[HSE06 hybrid DFT] CuAu2SbS4 (space group No. 121): conventional cell volume (Z = 2) = 356.3 Å³
[GGA-PBEsol] CaIr2Sn2 (space group P4/nmm): unit cell volume = 211.0 Å³, number of atoms in the cell = 10
[HSE06 hybrid DFT] RbLiSnCl6 (space group P312): volume of the conventional unit cell = 275.8 Å³, number of formula units Z = 1, volume per atom = 30.65 Å³
[r2SCAN+D3] PdGa (space group P213): unit cell volume (8 atoms) = 115.9 Å³
[GGA-PBEsol] AgHf2 (space group No. 139): unit cell volume (6 atoms) = 119.7 Å³
[vdW-DF2] SnMgLi2Se4 (space group No. 10): volume of the unit cell = 187.9 Å³, number of formula units Z = 1, volume per atom = 23.49 Å³
[MACE-MPA-0 (machine-learned potential)] Mn3Fe13 (space group No. 123): cell volume V = 184.3 Å³, number of atoms in the cell = 16, volume per atom = 11.52 Å³
[r2SCAN meta-GGA] AlIn3N2As2 (space group No. 35): conventional cell volume = 316.0 Å³, number of formula units Z = 2
[r2SCAN meta-GGA] TlLiRb2F6 (space group No. 225): volume of the conventional unit cell (40 atoms) = 613.2 Å³
[GGA-PBEsol] CoNi4Si10 (space group R-3m): cell volume V (hexagonal axes) = 578.5 Å³, number of formula units Z = 3
[r2SCAN meta-GGA] CdSbO2Cl (space group No. 63): conventional cell volume = 332.0 Å³, number of formula units Z = 4
[r2SCAN+rVV10] NiCs2As2 (space group No. 63): conventional cell volume (Z = 4) = 623.8 Å³
[r2SCAN meta-GGA] NiCaGe (space group No. 129): unit cell volume (6 atoms) = 114.4 Å³, volume per atom = 19.06 Å³
[GGA-PBEsol] YRbTe2 (space group No. 160): volume of the conventional unit cell (hexagonal axes) = 432.1 Å³, number of formula units Z = 3
[r2SCAN meta-GGA] SnZnLi2S4 (space group No. 82): volume of the unit cell (Z = 2) = 341.4 Å³
[PET-OMat-S (machine-learned potential)] Co2VNb (space group No. 123): volume of the conventional unit cell = 52.62 Å³, number of atoms in the cell = 4
[r2SCAN meta-GGA] Fe4La3CaC4 (space group No. 107): unit cell volume (24 atoms) = 404.0 Å³
[vdW-DF-C09] MoVSe5 (space group No. 107): volume of the unit cell = 496.5 Å³, number of formula units Z = 2
[GGA-PBEsol] MgZn3O4 (space group Amm2): conventional cell volume (16 atoms) = 198.8 Å³
[r2SCAN+rVV10] Pd4RbS2 (space group No. 65): cell volume = 270.1 Å³, number of atoms in the cell = 14
[r2SCAN+rVV10] chalcopyrite AgAlSe2 (space group I-42d): conventional cell volume (16 atoms) = 388.3 Å³
[GGA-PBEsol] AlGa4In2Sb7 (space group No. 160): unit cell volume (hexagonal axes, 42 atoms) = 1277 Å³
[GGA-PBE] rock-salt SiC (space group Fm-3m): unit-cell volume = 66.85 Å³, number of atoms in the cell = 8, volume per atom = 8.356 Å³
[r2SCAN+U] NiGeO2 (space group No. 1): unit-cell volume (8 atoms) = 100.5 Å³, volume per atom = 12.56 Å³